DFT results

## ZnPtTeO6 (space group P-31c), electrons
HSE06 with spin–orbit coupling results
highest power factor over relaxation time (with a coefficient of at least 100 microvolt per K, 300 K): 2.5 ×10¹⁰ W/(m K² s)
highest power factor over relaxation time (with a coefficient of at least 100 microvolt per K, 600 K): 7.1 ×10¹⁰ W/(m K² s)